Computed values

Formula, Space group, Theory, Result
ZrTa₂C₃, "P3̄m1, no. 164", rev-vdW-DF2, cell volume V (Z = 2) 139.8 Å³
Si5C4Ge, Imm2, LDA, cell volume V (20 atoms) 231.5 Å³
Sc3VO4Cl4, Fmm2, r²SCAN+D3(BJ), cell volume V 858.0 Å³; number of formula units Z 4
ScTl5S4, C2/m, rVV10, cell volume V 563.6 Å³; number of atoms in the cell 20
AsSe₂S₃F, "P1, no. 1", rVV10, cell volume V (Z = 1) 168.5 Å³; volume per atom 24.08 Å³
cubic perovskite BaTiO₃, -, PET-OMat-S (machine-learned potential), cell volume V (Z = 1) 65.62 Å³
NaCu4SeS3, P3m1, r²SCAN, cell volume V 156.0 Å³; number of atoms in the cell 9
ZnCdPb₂P₃As, "P1, no. 1", MACE-MPA-0 (machine-learned potential), cell volume V 215.4 Å³; number of formula units Z 1
ZnIn₂TiO₆, "R3, no. 146", mBEEF, cell volume V (hexagonal axes) 363.2 Å³; number of formula units Z 3
CaZrSb₂, "R3̄m, no. 166", BLYP, cell volume V (hexagonal axes) 359.6 Å³; number of atoms in the cell 12
Ge₂Si, "Pmma, no. 51", r²SCAN, cell volume V 262.3 Å³; number of formula units Z 4
FePt₅, "C2/m, no. 12", SevenNet-l3i5 (machine-learned potential), cell volume V (12 atoms) 179.6 Å³; volume per atom 14.97 Å³
NaAuHfO₃, "C2/m, no. 12", r²SCAN, cell volume V 995.0 Å³; number of atoms in the cell 72
ZrGaGe₂, "I4/mmm, no. 139", PET-OMAD-S (machine-learned potential), cell volume V (Z = 2) 137.1 Å³
Sc₅AlN₆, "Pmmm, no. 47", r²SCAN, cell volume V 130.9 Å³; number of atoms in the cell 12
InGa2P2Sb, Imm2, PBEsol, cell volume V 292.9 Å³; number of formula units Z 2
CrTaF₆, "P4/mmm, no. 123", r²SCAN, cell volume V (Z = 1) 128.8 Å³; volume per atom 16.10 Å³
MnS, "Cmc2₁, no. 36", PBEsol+U, cell volume V 176.6 Å³; number of formula units Z 4; volume per atom 22.08 Å³
SrB₂PbSe₆, "R3̄, no. 148", BEEF-vdW, "cell volume V (hexagonal axes, Z = 3) 899.9 Å³"
ScCu₂, "I4/mmm, no. 139", SCAN, cell volume V 88.02 Å³; number of atoms in the cell 6
Co₂PtPd₂Ni₃, "Pmm2, no. 25", EAM (force field), cell volume V 99.38 Å³; number of formula units Z 1
LiAuTaBr6, R3, rev-vdW-DF2, "cell volume V (hexagonal axes, Z = 3) 728.8 Å³"
TiPtS2Se2, P3m1, r²SCAN+D3(BJ), cell volume V 123.6 Å³; number of formula units Z 1; volume per atom 20.60 Å³
FeMnNi, "I4mm, no. 107", MACE-MPA-0 (machine-learned potential), cell volume V (6 atoms) 68.43 Å³; volume per atom 11.40 Å³
Au3Al3Se5S, Cm, MACE-MPA-0 (machine-learned potential), cell volume V 548.1 Å³; number of formula units Z 2
KNiF₅, "P2₁/c, no. 14", r²SCAN, cell volume V (Z = 4) 369.6 Å³
TiRh₂, "Cmmm, no. 65", r²SCAN, cell volume V (12 atoms) 170.8 Å³
BaSr₂PbO, "P4/mmm, no. 123", r²SCAN, cell volume V (5 atoms) 149.6 Å³
Li₆SbTe₂, "P3̄m1, no. 164", r²SCAN+D4, cell volume V 204.5 Å³; number of atoms in the cell 9
Pd5Pt4Au, P4/mmm, r²SCAN, cell volume V 153.0 Å³; number of atoms in the cell 10
Ge₃Si₇, "Imm2, no. 44", HSE06, cell volume V 417.5 Å³; number of formula units Z 2
paraelectric LiTaO₃, -, MACE-MPA-0 (machine-learned potential), "cell volume V (hexagonal axes, 30 atoms) 328.5 Å³"